Calculated properties

formula, space group, system, method, lowest zone-centre optic mode frequency (negative when imaginary) [cm^-1]
NiCu2Sn4, C2/m, +1% uniaxial strain along [001], r2SCAN meta-GGA, 73.52